crystal; symmetry; case; functional; remark; result
Zn2Ni21B20; I4/mmm, no. 139; -; DFT-r2SCAN; -; formation energy -0.26 eV/atom
CdKCsF4; I4mm, no. 107; -; DFT-r2SCAN; -; "formation energy relative to the convex hull 32 meV per atom; cohesive energy 3.63 eV/atom; crystal density 4.34 g/cm³"
SrMg2As2; P-3m1; +3% uniaxial strain along [0001]; DFT-PBEsol; -; "softest optical mode frequency at q = 0 (negative if unstable) 103.4 cm^-1; lattice thermal conductivity (κxx + κyy + κzz)/3 at 300 K 5.971 W m-1 K-1; lattice thermal conductivity κ⊥ (normal to c) at 300 K 6.102 W m-1 K-1; lattice thermal conductivity in the c direction at 300 K 5.708 W m-1 K-1; mean phonon thermal conductivity κph at 300 K, excluding phonon-isotope scattering 6.038 W m-1 K-1"
C8H24FeGe4N2S10; I-4; -; r2SCAN+rVV10 and HSE06; -; "high-frequency dielectric constant 3.81; n 1.95; birefringence magnitude 0.029; sub-bandgap reflectance 0.104; electronic polarisability 71.8 Å³ per formula unit; highest infrared-active longitudinal optical mode frequency 3176 cm^-1"
HfOS; P213; O on S's site, in the growth that favours it most; r2SCAN with HSE06 band edges; -; formation energy with the Fermi level at midgap 1.52 eV
Na2Te2O5; C2/c; N on O's site, site 8f at 0.15 0.5 0.25; r2SCAN with HSE06 band edges; further charges may be stable; "transition level (3+/-) above Ev 1.06 eV; transition level (3+/-) below Ec 3.02 eV"
InAg2PdBa; Imm2, no. 44; -; DFT-r2SCAN; -; "unscreened plasma energy of the conduction electrons 4.84 eV; minimum unscreened plasma energy over polarizations 4.05 eV; lowest plasmon frequency 7.99 eV; negative of the ratio of the real to the imaginary part of the permittivity at 633 nm 0.76; solar absorptivity of the opaque material 34 %; visible light transmittance of a 10 nm film 38 %"
C4H10INO; P21/c, no. 14; -; r2SCAN+rVV10; -; "distance between the nearest hydrogen and nitrogen atoms 1.04 Å; distance between the nearest carbon and hydrogen atoms 1.09 Å; distance between the nearest carbon and oxygen atoms 1.42 Å; distance between the nearest hydrogen and iodine atoms 2.52 Å"
PtLaMg2; Cmcm, no. 63; -; PET-OMAD-S (machine-learned potential); -; mean atomic volume 23.0 Å3/atom
C13H13NO2; P21, no. 4; -; DFT-HSE06; -; computed band gap 3.71 eV
SrV4O9; P4/n; V 2p core level, reference: vanadium, in space group 229; DFT-r2SCAN; -; initial-state component of the XPS chemical shift 1.10 eV
WBaF7; P21/m, no. 11; -; r2SCAN+U; -; "band-gap shift per unit pressure -5.7 meV/GPa; computed dE_g/d ln V 0.26 eV; computed rate of change of the minimum vertical gap with the natural logarithm of volume 0.41 eV; volume scaling exponent of the magnetic moment 0.03; bulk modulus (K) 46.1 GPa"
O-terminated diamond(111)/Ti3Pt interface; -; -; r2SCAN with HSE06 band edges; this method failed its lab check; "barrier height ΦBn 3.31 eV; barrier height ΦBp 1.99 eV"
VZrSi2O7; C2, no. 5; for T = 600 K; r2SCAN+U; -; "median heat-carrier MFP 18 nm; median group velocity of heat-carrying phonons 3.7 km/s; median lifetime of heat-carrying phonons 4.4 ps"
Mg2Ti5; C2/m, no. 12; ε_[010] = +1.5%, uniaxial; EAM (force field); -; mean atomic volume 19.2 Å3/atom
Fe2CrV3; P4/mmm, no. 123; -; DFT-r2SCAN; -; "saturation magnetic polarisation Js 0.22 T; DOS spin polarization at EF 2 %"
InCuPt2; P4/mmm, no. 123; -; r2SCAN with spin–orbit coupling; The undoped crystal's own electrons and holes change the coefficient by 10 μV/K or more up to 10²¹ per cm³ at 300 K, up to 10²¹ at 600 K and up to 10²¹ at 900 K, and the second set's often at heavier doping and lower temperature too. Those values hang on the overlap, and on giving electrons and holes the same relaxation time; "σa/τ (undoped, 300 K) 380 ×10¹⁸ per Ω m s; σa/τ (undoped, 600 K) 380 ×10¹⁸ per Ω m s; σa/τ (undoped, 900 K) 390 ×10¹⁸ per Ω m s; c-axis electrical conductivity per relaxation time σ/τ of the undoped material at 300 K 700 ×10¹⁸ per Ω m s; c-axis electrical conductivity per relaxation time σ/τ of the undoped material at 600 K 700 ×10¹⁸ per Ω m s; c-axis electrical conductivity per relaxation time σ/τ of the undoped material at 900 K 700 ×10¹⁸ per Ω m s"
UBaTlS4; I4mm, no. 107; -; r2SCAN+rVV10; -; formation energy -1.58 eV/atom
ordered Mg0.5Zn0.5S; P3m1, no. 156; -; DFT-r2SCAN; -; low-frequency dielectric constant 7.6
Zn6MgCa2; P-3m1, no. 164; -; DFT-r2SCAN; -; "Re(ε) at 633 nm -21; imaginary permittivity ε″ at 633 nm 11"
Ga2InZn; P4/mmm, no. 123; -; DFT-r2SCAN; -; "unscreened plasma energy of the conduction electrons 10.20 eV; minimum unscreened plasma energy over polarizations 9.50 eV; lowest plasmon frequency 12.52 eV; negative of the ratio of the real to the imaginary part of the permittivity at 633 nm 2.7; solar absorptivity of the opaque material 9 %; visible light transmittance of a 10 nm film 10 %"
yttrium aluminium monoclinic (Al2Y4O9); -; for T = 300 K; DFT-r2SCAN; -; "κ_lat (a axis) 3.7 W m-1 K-1; κL along b 3.3 W m-1 K-1; lattice thermal conductivity along [001] 2.8 W m-1 K-1"
Fe3B2; Immm, no. 71; -; DFT-r2SCAN; -; "volume scaling exponent of the magnetic moment 0.93; bulk modulus (K) 221 GPa"
Hf2N2Te; P63/mmc, no. 194; -; DFT-PBEsol; -; formation energy -1.58 eV/atom